Computed values

When CuMnV₄O₁₂ [C2] is calculated with r²SCAN+U, the absolute difference between majority- and minority-spin VBM energies is 1.36 eV and the opposite-spin conduction band edge above the CBM is 1.40 eV.

When HfCo₂Pd [P4/mmm] is calculated with r²SCAN + SOC, the magneto-crystalline anisotropy energy E_MCA is 0.82 meV per magnetic atom, the magnetic hardness parameter is 6.42, the upper limit of the energy product is 29 kJ/m³ and the spin part of the magnetisation is 0.38 T.

We ran DFT (r2SCAN) on Li₂Zr₃N₄ [P6₃mc] and found that its average volume per atom is 11 Å³/atom.

When R3̄m PtCoO₂ (011̄2)/P4₂/ncm gold(I) bromide (001) is calculated with r²SCAN+rVV10, the minimum interfacial distance is 2.71 Å and the interface dipole is 0.38 eV.

When ErRhGa [Pnma] is calculated with DFT (r2SCAN), the plasma energy ħω_p is 3.87 eV, the √⟨v_F²⟩ is 4.39 ×10⁵ m/s, the resistivity–mean free path product (ρλ) is 15.5 ×10⁻¹⁶ Ω m², the lowest plasma frequency ωp is 2.15 eV, the maximum Drude plasma frequency is 5.08 eV and the figure of merit ρλ along the optimal transport axis is 9.42 ×10⁻¹⁶ Ω m².

When Ra₂PoBr₂ [P3̄m1] is calculated with r²SCAN+rVV10 shifted to the HSE06 gap, the direct optical absorption onset E_onset at 1 μm⁻¹ is 3.17 eV, the theoretical absorption threshold measured from the band-gap energy is 0.05 eV, the direct optical absorption onset E_onset at 10 μm⁻¹ is 3.70 eV, the α_dir(589 nm) is 0.00 per μm and the ideal solar conversion efficiency of a 0.5 micron thick PV cell without phonon-assisted absorption is 2.8 %.

We ran DFT (r2SCAN) on the (310) face of Cu₂Al [Cmcm] and found that its surface energy γ is 1.5 J/m2.

We ran DFT (r2SCAN) on KSc(SeO4)2 [C2/m] and found that its theoretical energy band gap is 4.3 eV.

When CaLaAg₂ [P4/mmm] is calculated with DFT (r2SCAN), the (ρλ)_max (worst transport axis) is 17.6 ×10⁻¹⁶ Ω m².

When SrHg2In2 [I4/mmm] is calculated with PBEsol + SOC, the resistivity at 300 K with current parallel to a is 16 μΩ cm and the electrical resistivity along the c axis at 300 K is 39 μΩ cm.

We ran DFT (r2SCAN) on Cu2AuBeZn [I4mm] and found that its enthalpy of formation is -0.1 eV per atom.

When magnesium substituting for scandium (Mg_Sc) in Sc₄In₂O₉ [P3̄c1] (crystallographic site 4d, x/a = 1/3, y/b = 2/3, z/c = 0.31) is calculated with r²SCAN with HSE06 band edges (remark: further charges may be stable), the no-phonon line energy for electron trapping by the defect in charge state 0 is 4.49 eV, the lattice reorganization energy λ (e⁻ capture, initial q = 0) is 1.12 eV, the average phonon energy ⟨ħω⟩ for electron trapping at a defect of charge 0 is 55 meV, the S (Huang–Rhys, lower bound) for e⁻ capture at q = 0 is 20.2, the classical barrier height Eb for radiationless electron capture at defect charge 0 is 2.53 eV and the emission peak energy for radiative electron capture in charge state 0 is 3.37 eV.